Al6 As1 P5 (No. 146) by PBE => mean atomic volume 21.3 Å^3/atom
I3 P1 Zn3 (No. 20) by PBE => calculated density 4.62 g/cc, energy above the convex hull of competing phases -4 meV atom⁻¹, cohesive energy (E_coh) 2.01 eV atom⁻¹; vs measured: I3 P1 Zn3 (disordered defect zincblende, F-43m): density 4.87 g/cm³
Nb1 Se2 (No. 194) by PBE+D3(BJ) => a-axis length 3.419 Å, c-axis lattice parameter 12.13 Å, calculated density 6.782 g/cc, mean distance to the closest neighbouring atom 2.590 Å, avg. interlayer spacing 6.067 Å; vs measured: a = 3.44 Å, density 6.3 g/cm³ (hexagonal, 298 K)
F5 O2 Rb1 Ti2 (No. 25) by HSE06 => computed lowest direct bandgap 5.25 eV
cubic TaC, +0.8% equibiaxial strain in (001) by LDA (remark: without LO-TO splitting) => highest-frequency Γ mode without LO–TO splitting 582 cm⁻¹
L11 PtCu (R-3m), at 5 GPa by PBE => mean Fermi speed 7.747 10⁵ m/s, Drude plasma energy ħω_p averaged over directions 7.199 eV, ab-plane unscreened plasma frequency 8.055 eV, orientationally averaged ρλ figure of merit 7.958 10⁻¹⁶ Ω m², resistivity–mean free path product in the basal plane 6.489 10⁻¹⁶ Ω m², ρλ along the c-axis 14.55 10⁻¹⁶ Ω m²
C1 Mo2 Si1 (No. 187) by r²SCAN => mean atomic volume 12.5 Å^3/atom
FeTi2VO7 (P-1), double counting: following, kelvin: 1200 by PBEsol+DMFT at 1200 K, paramagnetic => gap in the paramagnetic DMFT spectral function 0.4 eV, DMFT long-time local moment along one axis in the paramagnetic state, maximum over sites 4.7 μB, largest equal-time local moment ⟨m_z²⟩^(1/2) from dynamical mean-field theory (DMFT) 4.73 μB
C1 Mo1 N1 Ta1 (No. 156) by r²SCAN => formation energy -0.51 eV atom⁻¹
ordered In0.5Al0.5P (No. 115), -1.2% [100] uniaxial strain by HSE06@PBE => computed lowest direct band-gap energy E_dir 2.468 eV; vs measured: In0.5Al0.5P (alloy, F-43m): smallest direct gap 2.61 eV (film, 6e+17 carriers per cm³, p-type cladding layer in laser structure, photoreflectance)
AlTaO4 (Cmmm) by r²SCAN => calculated density 7.29 g/cc, energy above the convex hull of competing phases 57 meV atom⁻¹, cohesive energy (E_coh) 6.97 eV atom⁻¹; vs measured: AlTaO4 (alumotantite, Pbcn): density 7.47 g/cm³
CrVO3 (R3c) by PBE => formation energy -2.11 eV atom⁻¹
Cu1 La4 Li1 O8 (No. 65) by HSE06 => computed lowest direct bandgap 2.81 eV, calculated density 6.91 g/cc, energy above the convex hull of competing phases 14 meV atom⁻¹
GaBP2 (P3m1), at 1.5 GPa by PBEsol => softest optical mode frequency at q = 0 (negative if unstable) 111.8 cm⁻¹, lattice thermal conductivity (κxx + κyy + κzz)/3 at room temperature 58.30 W/(m K), lattice contribution to the thermal conductivity normal to the c axis at room temperature 64.02 W/(m K), lattice thermal conductivity parallel to c (300 K) 46.87 W/(m K), mean phonon thermal conductivity κph at room temperature, excluding phonon-isotope scattering 61.63 W/(m K)
infinite-layer SrFeO2 (No. 123) by r²SCAN+U => calculated density 5.25 g/cc, energy above the convex hull of competing phases 26 meV atom⁻¹
antifluorite Li2Se, +0.5% equibiaxial strain in (001) by PBEsol (remark: doubtful) => conduction-band effective mass 0.37 mₑ
Bi2 Te3 Y4 (No. 164) by r²SCAN+rVV10 => calculated density 6.41 g/cc, energy above the convex hull of competing phases 92 meV atom⁻¹, cohesive energy (E_coh) 4.68 eV atom⁻¹
As2 Br2 Mg1 (No. 164) by HSE06 => computed band gap 1.98 eV
O4 Y2 (No. 164) by r²SCAN+rVV10 => formation energy -3.16 eV atom⁻¹
Ge1 Si1 W1 (No. 63), (100)-oriented surface, 9.3 Å slab by PBE => computed band gap 0.00 eV
ordered Si0.5Sn0.5 (No. 44), (100)-oriented surface, H-capped slab of thickness 4.2 Å by revPBE+D3(BJ) => surface electron affinity (EA) 2.85 eV
Ca2B2O5 (P21/c) by r²SCAN => formation energy -3.06 eV atom⁻¹; vs measured: formation enthalpy -2734.4 kJ/mol, or -3.1489 eV/atom (298 K)
rhombohedral Al4C3, at 15 gigapascals by PBEsol => a-axis length 3.255 Å, c-axis lattice parameter 24.31 Å, calculated density 3.214 g/cc, mean distance to the closest neighbouring atom 1.917 Å, shortest Al–neighbor distance in the first coordination shell 1.874 Å, longest Al bond length in the first coordination shell 2.112 Å; vs measured: Al4C3 (9R, R-3m) at ambient pressure: a = 3.33, c = 24.89 Å (X-ray diffraction); Al4C3 (R-3m) at ambient pressure: density 2.99 g/cm³ (theoretical density)
K1 P1 Sn1 (No. 156) by r²SCAN+rVV10 => magnetic moment per atom 0.00 μB per atom